First-principles data

Q: What does r²SCAN give for Au6In2Sn (#12)?
A: The plasma frequency is 6.66 eV, the rms Fermi velocity is 10.6 ×10⁵ m/s, the resistivity times mean free path is 12.3 ×10⁻¹⁶ Ω m², the lowest plasma frequency is 5.56 eV, the highest plasma frequency is 7.35 eV and the resistivity times mean free path along best axis is 10.0 ×10⁻¹⁶ Ω m².

Task: estimate the r²SCAN result for La3YIr2 (#12).
Answer: plasma frequency 2.28 eV, rms Fermi velocity 2.85 ×10⁵ m/s, resistivity times mean free path 29.0 ×10⁻¹⁶ Ω m², lowest plasma frequency 1.96 eV, highest plasma frequency 2.46 eV and resistivity times mean free path along best axis 25.6 ×10⁻¹⁶ Ω m²

Task: estimate the r²SCAN result for YScRh2 (P4/mmm).
Answer: plasma frequency 4.48 eV, rms Fermi velocity 6.16 ×10⁵ m/s, resistivity times mean free path 16.5 ×10⁻¹⁶ Ω m², lowest plasma frequency 4.31 eV, highest plasma frequency 4.81 eV and resistivity times mean free path along best axis 14.5 ×10⁻¹⁶ Ω m²

Task: estimate the r²SCAN result for TcIr (#187).
Answer: plasma frequency 7.95 eV, rms Fermi velocity 6.95 ×10⁵ m/s, resistivity times mean free path 5.52 ×10⁻¹⁶ Ω m², lowest plasma frequency 7.80 eV, highest plasma frequency 8.22 eV and resistivity times mean free path along best axis 4.89 ×10⁻¹⁶ Ω m²

Task: estimate the r²SCAN result for W2Mn3Co (#166).
Answer: plasma frequency 3.29 eV, rms Fermi velocity 2.55 ×10⁵ m/s, resistivity times mean free path 12.8 ×10⁻¹⁶ Ω m², lowest plasma frequency 3.12 eV, highest plasma frequency 3.61 eV and resistivity times mean free path along best axis 11.0 ×10⁻¹⁶ Ω m²

Task: estimate the r²SCAN result for MnPt3Ge (P-1).
Answer: plasma frequency 3.64 eV, rms Fermi velocity 5.37 ×10⁵ m/s, resistivity times mean free path 20.8 ×10⁻¹⁶ Ω m², lowest plasma frequency 2.95 eV, highest plasma frequency 4.11 eV and resistivity times mean free path along best axis 16.5 ×10⁻¹⁶ Ω m²

Task: estimate the r²SCAN result for Sr2Ag3In4Ge (#115).
Answer: plasma frequency 4.70 eV, rms Fermi velocity 7.13 ×10⁵ m/s, resistivity times mean free path 16.9 ×10⁻¹⁶ Ω m², lowest plasma frequency 3.35 eV, highest plasma frequency 5.25 eV and resistivity times mean free path along best axis 13.7 ×10⁻¹⁶ Ω m²

Task: estimate the r²SCAN result for Pu2CuSi2 (#12).
Answer: plasma frequency 1.47 eV, rms Fermi velocity 1.60 ×10⁵ m/s, resistivity times mean free path 43.1 ×10⁻¹⁶ Ω m², lowest plasma frequency 1.17 eV, highest plasma frequency 1.77 eV and resistivity times mean free path along best axis 28.6 ×10⁻¹⁶ Ω m²